{"formula": "GeSiTi", "sg": "F222", "xc": "GGA-PBEsol", "λe-ph": 0.288, "mean free path of electrons at 300 K [nm]": 11.27}
{"formula": "AlCuNi", "sg": "Imm2", "case": "in the unit cell of PtCuAl", "xc": "GGA-PBEsol", "λe-ph": 0.362, "mean free path of electrons at 300 K [nm]": 8.368}
{"formula": "IrRh2V", "sg": "Ama2", "xc": "r²SCAN", "λe-ph": 0.281, "mean free path of electrons at 300 K [nm]": 10.23}